First-principles data

According to r2SCAN+U, quasi-harmonic to first order, at constant pressure, with the electrons' part, if any, wolframite-type MgWO4 (P2/c) has a heat capacity at constant pressure at 300 K (r2SCAN+U) of 109.2 J/(mol K). As measured, it has a heat capacity of 26.14 cal/(mol K) (298 K). According to DFT-r2SCAN, NiZn₄ (No. 87) has a distance to the convex hull of 49 meV/atom, a cohesive energy (E_coh) of 2.25 eV per atom, a DOS at EF of 0.23 per eV per atom, a γ_bare of 2.70 mJ/(mol K²) and a ρ of 8.28 g/cc. According to DFT-r2SCAN, Mg₂VRh₃ (No. 65) has a distance to the convex hull of 0.0 meV/atom, a cohesive energy (E_coh) of 4.62 eV per atom, a DOS at EF of 0.29 per eV per atom, a γ_bare of 4.08 mJ/(mol K²) and a ρ of 7.91 g/cc. According to DFT-r2SCAN, ordered Cu₂Cd₀.₅Zn₀.₅SnS₄ (No. 111) has a CV at 50 K of 60.0 J/(mol K), a CV at 100 K of 113.6 J/(mol K), a CV at 200 K of 165.6 J/(mol K), a CV at 298 K of 182.4 J/(mol K), a CV at 600 K of 195.2 J/(mol K) and a CV at 1000 K of 197.6 J/(mol K). According to DFT-r2SCAN, BaZr₂S₄ (No. 63) has a distance to the convex hull of 67 meV/atom, a cohesive energy (E_coh) of 5.60 eV per atom, a DOS at EF of 0.31 per eV per atom, a γ_bare of 5.18 mJ/(mol K²) and a ρ of 4.69 g/cc. At the r2SCAN+rVV10 level, Rb₄UNp₃S₈ (No. 166) shows a distance to the convex hull of 0.0 meV/atom, a cohesive energy (E_coh) of 4.93 eV per atom, a DOS at EF of 0.05 per eV per atom, a γ_bare of 1.9 mJ/(mol K²), a ρ of 5.63 g/cc and a ΔHf (incl. SOC) of -1.818 eV per atom. According to DFT-r2SCAN, Nb₃Bi (No. 223) has a phonon contribution to the entropy (T = 50 K) of 12.0 J/(mol K), a phonon contribution to the entropy (T = 100 K) of 44.4 J/(mol K), a phonon contribution to the entropy (T = 200 K) of 99.2 J/(mol K), a phonon contribution to the entropy (T = 298 K) of 136.0 J/(mol K), a phonon contribution to the entropy (T = 600 K) of 204.0 J/(mol K) and a phonon contribution to the entropy (T = 1000 K) of 254.4 J/(mol K). According to r2SCAN+rVV10, La₄GeTeSe₂ (No. 10) has a distance to the convex hull of 25 meV/atom, a cohesive energy (E_coh) of 5.51 eV per atom, a DOS at EF of 0.40 per eV per atom, a γ_bare of 7.52 mJ/(mol K²), a ρ of 6.26 g/cc and a ΔHf (incl. SOC) of -1.895 eV per atom. At the DFT-r2SCAN level, Sc₂TaRu₃ (No. 65) shows a distance to the convex hull of 6 meV/atom, a cohesive energy (E_coh) of 6.50 eV per atom, a DOS at EF of 0.28 per eV per atom, a γ_bare of 3.90 mJ/(mol K²), a ρ of 9.89 g/cc and a ΔHf (incl. SOC) of -0.682 eV per atom. According to PBEsol+DMFT, Mg2NiN2 (C2/m) (+3% biaxial strain in the (001) plane, other dimensions held) has a γ of 0.330 mJ/(mol K²). At the DFT-r2SCAN level, GaBF4 (Pnma) shows a CV at 50 K of 52.2 J/(mol K), a CV at 100 K of 71.4 J/(mol K), a CV at 200 K of 93.6 J/(mol K), a CV at 298 K of 109.8 J/(mol K), a CV at 600 K of 133.8 J/(mol K) and a CV at 1000 K of 143.4 J/(mol K). At the r2SCAN+rVV10 level, BaAg₃Sb₂ (No. 12) shows a distance to the convex hull of 28 meV/atom, a cohesive energy (E_coh) of 3.35 eV per atom, a DOS at EF of 0.22 per eV per atom, a γ_bare of 3.06 mJ/(mol K²), a ρ of 7.63 g/cc and a ΔHf (incl. SOC) of -0.458 eV per atom. According to PBEsol+DMFT, TiSn (No. 139) has a γ of 6.216 mJ/(mol K²). At the DFT-r2SCAN level, Sc3Ni4Si4 (Immm) shows a distance to the convex hull of 0.0 meV/atom, a cohesive energy (E_coh) of 5.35 eV per atom, a DOS at EF of 0.43 per eV per atom, a γ_bare of 11.1 mJ/(mol K²) and a ρ of 5.16 g/cc. According to PET-OMAD-S (machine-learned potential), Ta₃Ag (No. 223) has a lowest zone-center optical phonon frequency (negative if imaginary) of 76.24 cm^-1, an average linear thermal expansion coefficient at 300 K of 8.914 ppm/K, an overall Grueneisen parameter (T = 300 K) of 2.138, an isobaric heat capacity at 300 K of 98.48 J/(mol K) and an entropy at 298.15 K of 162.04 J/(mol K). At the r2SCAN+rVV10 level, KAgTe (No. 194) shows a CV at 50 K of 42.0 J/(mol K), a CV at 100 K of 63.0 J/(mol K), a CV at 200 K of 71.4 J/(mol K), a CV at 298 K of 73.2 J/(mol K), a CV at 600 K of 74.4 J/(mol K) and a CV at 1000 K of 74.7 J/(mol K). At the DFT-r2SCAN level, Ba₃Y₂ReO₉ (No. 164) shows a distance to the convex hull of 6 meV/atom, a cohesive energy (E_coh) of 6.23 eV per atom, a DOS at EF of 0.14 per eV per atom, a γ_bare of 4.8 mJ/(mol K²), a ρ of 6.60 g/cc and a ΔHf (incl. SOC) of -3.065 eV per atom. At the PBEsol+DMFT level, Ru5Sn2Si (Fmmm) (on the lattice of Fe5Sn2Si) shows a γ of 15.736 mJ/(mol K²). At the PET-OMat, harmonic, at constant volume, on a structure that the potential relaxed and DFT didn't level, Mn₃CoSb₅ (No. 36) shows a harmonic heat capacity at 298 K by a learned potential of 215.1 J/(mol K). At the a learned potential, harmonic, on a structure that the potential relaxed and DFT didn't level, Zr2TlC (P63/mmc) shows an edge ratio ν_high/ν_low of the lowest-lying vibrational band gap predicted by an ML potential (1 for a gapless spectrum) of 1.03, a zero-point energy from a machine-learned potential of 48.1 meV/atom and a vibrational entropy at 298 K by a learned potential of 113.6 J/(mol K). According to DFT-r2SCAN, AuZn2 (Cmcm) has a distance to the convex hull of 20 meV/atom, a cohesive energy (E_coh) of 2.30 eV per atom, a DOS at EF of 0.25 per eV per atom, a γ_bare of 1.74 mJ/(mol K²), a ρ of 11.9 g/cc and a ΔHf (incl. SOC) of -0.188 eV per atom. At the PBEsol+DMFT level, WPt₂Ni (No. 119) shows a γ of 6.644 mJ/(mol K²). At the DFT-r2SCAN level, Pt5InSi (P4/mmm) shows a CV at 50 K of 71.4 J/(mol K), a CV at 100 K of 123.9 J/(mol K), a CV at 200 K of 156.1 J/(mol K), a CV at 298 K of 165.2 J/(mol K), a CV at 600 K of 172.2 J/(mol K) and a CV at 1000 K of 173.6 J/(mol K). At the DFT-r2SCAN level, La₄AlGe₃ (No. 25) shows a distance to the convex hull of 64 meV/atom, a cohesive energy (E_coh) of 4.71 eV per atom, a DOS at EF of 0.53 per eV per atom, a γ_bare of 10.00 mJ/(mol K²) and a ρ of 6.01 g/cc. According to DFT-r2SCAN, MnNiAl₂ (No. 123) has a distance to the convex hull of 9 meV/atom, a cohesive energy (E_coh) of 4.26 eV per atom, a DOS at EF of 0.46 per eV per atom, a γ_bare of 4.32 mJ/(mol K²) and a ρ of 5.48 g/cc. At the PBEsol+DMFT level, LiTiSe₂ (No. 166) shows a γ of 14.284 mJ/(mol K²). At the r2SCAN+rVV10 level, SrPtSb (P-6m2) shows a distance to the convex hull of 6 meV/atom, a cohesive energy (E_coh) of 4.68 eV per atom, a DOS at EF of 0.45 per eV per atom, a γ_bare of 3.18 mJ/(mol K²), a ρ of 8.44 g/cc and a ΔHf (incl. SOC) of -1.034 eV per atom. According to DFT-r2SCAN, NdCu₉Al₂ (No. 141) has a distance to the convex hull of 17 meV/atom, a DOS at EF of 0.50 per eV per atom, a γ_bare of 14.2 mJ/(mol K²) and a ρ of 7.68 g/cc. At the PBEsol+DMFT level, the (100) face of Co₃Si (No. 59) (7.9 Å film) shows a γ of 54.44 mJ/(mol K²). At the DFT-r2SCAN level, FeRuTe₄ (No. 10) shows a phonon contribution to the entropy (T = 50 K) of 15.0 J/(mol K), a phonon contribution to the entropy (T = 100 K) of 60.0 J/(mol K), a phonon contribution to the entropy (T = 200 K) of 139.8 J/(mol K), a phonon contribution to the entropy (T = 298 K) of 194.4 J/(mol K), a phonon contribution to the entropy (T = 600 K) of 295.2 J/(mol K) and a phonon contribution to the entropy (T = 1000 K) of 371.4 J/(mol K). According to DFT-r2SCAN, Ti₆Ir₇Ga₁₆ (No. 225) has a distance to the convex hull of 74 meV/atom, a cohesive energy (E_coh) of 4.81 eV per atom, a DOS at EF of 0.41 per eV per atom, a γ_bare of 27.8 mJ/(mol K²), a ρ of 10.24 g/cc and a ΔHf (incl. SOC) of -0.546 eV per atom. At the DFT-r2SCAN level, Sr₃MgGa₃ (No. 63) shows a distance to the convex hull of 73 meV/atom, a cohesive energy (E_coh) of 2.61 eV per atom, a DOS at EF of 0.64 per eV per atom, a γ_bare of 10.64 mJ/(mol K²) and a ρ of 3.98 g/cc.